Task: estimate the DFT-r2SCAN result for TiW (Pmmn).
Answer: absorption of a small sphere in water (400 to 700 nm) 12 μm²/μm³ and absorption of a small sphere in water (700 to 1350 nm) 4.4 μm²/μm³

Q: What does DFT-r2SCAN give for CaLa3Zn4 (P4/mmm)?
A: The absorption of a small sphere in water (400 to 700 nm) is 23 μm²/μm³ and the absorption of a small sphere in water (700 to 1350 nm) is 5.7 μm²/μm³.

Q: What does DFT-r2SCAN give for Ba5Si4 (C2/m)?
A: The absorption of a small sphere in water (400 to 700 nm) is 15 μm²/μm³ and the absorption of a small sphere in water (700 to 1350 nm) is 5.2 μm²/μm³.

Task: estimate the DFT-r2SCAN result for fluorite-type PtAl2 (Fm-3m).
Answer: absorption of a small sphere in water (400 to 700 nm) 45 μm²/μm³ and absorption of a small sphere in water (700 to 1350 nm) 1.6 μm²/μm³